Calculated properties

- Na2PO3 (space group #12): r²SCAN unit cell volume (24 atoms) 310.3 Å³
- CaHf2Ir2 (space group #139): HSE06 volume of the unit cell (Z = 2) 220.1 Å³
- La4N2O3 (space group #58): PBE volume of the conventional unit cell (Z = 2) 319.6 Å³, volume per atom 17.75 Å³
- Ag5Pd (space group R32): HSE06 volume of the conventional unit cell (hexagonal axes) 309.8 Å³, number of atoms in the cell 18
- Gd2Mn7Bi9 (space group P-3m1): r²SCAN+rVV10 unit cell volume 460.6 Å³, number of formula units Z 1, volume per atom 25.59 Å³
- YScIn2N4 (space group #160): PBEsol conventional cell volume (hexagonal axes, 48 atoms) 607.0 Å³
- TiCoBi (space group #216): vdW-DF3-opt2 cell volume (12 atoms) 212.9 Å³
- hcp Dy (space group P63/mmc): RPBE cell volume (2 atoms) 66.80 Å³
- Ca3BN3 (space group #123): HSE06 unit cell volume 102.6 Å³, number of atoms in the cell 7, volume per atom 14.66 Å³
- ScMoGe (space group #62): r²SCAN unit cell volume 209.6 Å³, number of formula units Z 4
- Li2Mg3Si2 (space group #166): r²SCAN+rVV10 unit cell volume (hexagonal axes, Z = 3) 371.1 Å³
- ZnSc4Hf(AsO4)6 (space group #12): r²SCAN cell volume V 937.4 Å³, number of formula units Z 2